DFT results

AuInTe2 (P1), under biaxial strain of -0.8% in the (001) plane; PBEsol; softest optical mode frequency at q = 0 (negative if unstable) 19.08 cm-1
BaLa (P-6m2); BLYP; softest optical mode frequency at q = 0 (negative if unstable) 36.20 cm-1
Ti2Sn (P63/mmc); PBEsol; softest optical mode frequency at q = 0 (negative if unstable) 66.27 cm-1
Li2TiO3 (Cmmm), in the unit cell of Li2ZrO3; HSE06; softest optical mode frequency at q = 0 (negative if unstable) -373.9 cm-1